formula	symmetry	theory	result
vanadium monoselenide	R-3m	r2SCAN+rVV10	volume of the unit cell (hexagonal axes) 330.3 Å³; number of atoms in the cell 18
PtAg2Cu4	R3m	PBEsol	unit cell volume (hexagonal axes, 21 atoms) 284.9 Å³
NaHg2AlO4	P42/mcm	r2SCAN	unit cell volume 291.5 Å³; number of formula units Z 2
PbGe2O5	C2/c	r2SCAN	unit cell volume (32 atoms) 394.2 Å³; volume per atom 12.32 Å³
Ti4AlSi4Ge3	C2	PBE	unit cell volume 365.9 Å³; number of formula units Z 2; volume per atom 15.25 Å³
LaPd2H2	P6/mmm	r2SCAN	volume of the conventional unit cell (5 atoms) 70.25 Å³; volume per atom 14.05 Å³
BaRhAl2	R-3m	r2SCAN	unit cell volume (hexagonal axes, 12 atoms) 296.3 Å³
Ge2SSe	Pmn21	rev-vdW-DF2	unit cell volume 178.4 Å³; number of formula units Z 2